First-principles data

LDA gives Hf2Si (I4/mcm) a conventional cell volume of 213.2 Å³ and a number of atoms in the cell of 12.
r²SCAN gives Sn<sub>4</sub>AgPt<sub>2</sub> (No. 166) a conventional cell volume (hexagonal axes) of 467.5 Å³ and a number of atoms in the cell of 21.